Calculated properties

Formula & Space group & Method & Result \\
\hline
1T-Gd₂CCl₂ & - & r2SCAN+rVV10 & rms vibrational amplitude of gadolinium in the c direction at 298 K 0.088 angstrom; rms vibrational amplitude of carbon in the c direction at 298 K 0.098 angstrom; root mean square atomic displacement (C, ⊥ c, 298 K) 0.096 angstrom; rms vibrational amplitude of chlorine in the c direction at 298 K 0.096 angstrom; root mean square atomic displacement (Cl, ⊥ c, 298 K) 0.106 angstrom \\
CaAgAsO4 & Cmcm & r²SCAN & root-mean-square displacement of arsenic atoms along a at 298 K 0.075 angstrom; rms displacement of As along the b axis at 298 K 0.073 angstrom; rms vibrational amplitude of arsenic in the c direction at 298 K 0.086 angstrom; root-mean-square displacement of oxygen atoms along a at 298 K 0.114 angstrom; rms displacement of O along the b axis at 298 K 0.105 angstrom; rms vibrational amplitude of oxygen in the c direction at 298 K 0.109 angstrom \\
orthorhombic SnP₂N₄ & Cmm2 & r²SCAN & root-mean-square displacement of nitrogen atoms along a at 298 K 0.073 angstrom; rms displacement of N along the b axis at 298 K 0.072 angstrom; rms vibrational amplitude of nitrogen in the c direction at 298 K 0.074 angstrom \\
tetragonal MgCoCr₄O₈ & I4̄m2 & r2SCAN+U & rms vibrational amplitude of oxygen in the c direction at 298 K 0.068 angstrom; root mean square atomic displacement (O, ⊥ c, 298 K) 0.067 angstrom \\
monoclinic gadolinium pyrosilicate & P2₁/c & r²SCAN & root-mean-square displacement of gadolinium atoms along a at 298 K 0.085 angstrom; rms displacement of Gd along the b axis at 298 K 0.066 angstrom; rms vibrational amplitude of gadolinium in the c direction at 298 K 0.069 angstrom; root-mean-square displacement of silicon atoms along a at 298 K 0.064 angstrom; rms displacement of Si along the b axis at 298 K 0.067 angstrom; rms vibrational amplitude of silicon in the c direction at 298 K 0.070 angstrom \\
tetragonal AgCd₂InSe₄ & I4̄2m & r2SCAN+rVV10 & rms vibrational amplitude of silver in the c direction at 298 K 0.195 angstrom; root mean square atomic displacement (Ag, ⊥ c, 298 K) 0.192 angstrom; rms vibrational amplitude of cadmium in the c direction at 298 K 0.156 angstrom; root mean square atomic displacement (Cd, ⊥ c, 298 K) 0.153 angstrom; rms vibrational amplitude of indium in the c direction at 298 K 0.126 angstrom; root mean square atomic displacement (In, ⊥ c, 298 K) 0.134 angstrom \\
orthorhombic Cs₂KCoF₆ & Immm & r2SCAN+U & root-mean-square displacement of cobalt atoms along a at 298 K 0.099 angstrom; rms displacement of Co along the b axis at 298 K 0.096 angstrom; rms vibrational amplitude of cobalt in the c direction at 298 K 0.094 angstrom; root-mean-square displacement of fluorine atoms along a at 298 K 0.152 angstrom; rms displacement of F along the b axis at 298 K 0.152 angstrom; rms vibrational amplitude of fluorine in the c direction at 298 K 0.144 angstrom \\
Lu4Zr3O12 & P1 & r²SCAN & root-mean-square displacement of oxygen atoms along a at 298 K 0.075 angstrom; rms displacement of O along the b axis at 298 K 0.078 angstrom; rms vibrational amplitude of oxygen in the c direction at 298 K 0.079 angstrom \\